Calculated properties

| Compound | Symmetry | System | Functional | Remark | Result | measured |
|---|---|---|---|---|---|---|
| Ti2NbN3 | Immm, no. 71 | - | r²SCAN | - | Vzz(Ti) 0.74 ×10²¹ V/m²; quadrupole asymmetry parameter for titanium 0.34; size of the Ti NMR quadrupolar coupling CQ 4.44 MHz; highest zero-field quadrupole resonance frequency of the Ti nuclei 0.942 MHz; Vzz(Nb) -3.50 ×10²¹ V/m²; quadrupole asymmetry parameter for niobium 0.29 | - |
| RbBrCl2 | R-3m, no. 166 | - | LDA | - | electron band mass 0.90 m₀ | - |
| Ge2TeSe | Pm, no. 6 | praseodymium atom occupying a germanium lattice site, under growth conditions most conducive to the defect, on the 1a site at (0, 0, 0) | r2SCAN+rVV10 with HSE06 band edges | further charges may be stable | defect formation energy E^f for a mid-gap Fermi level 1.43 eV | - |
| HfS2 | P21/m, no. 11 | - | r²SCAN | - | G 43.2 GPa; Young's modulus (Y) 111 GPa; Poisson ratio 0.28; crystallographic density Dx 6.68 g cm⁻³; B 84.3 GPa; elastic anisotropy index Aᵁ 0.79 | HfS2 (P-3m1): density = 6.03 g/cm³, bulk modulus = 31.9 GPa |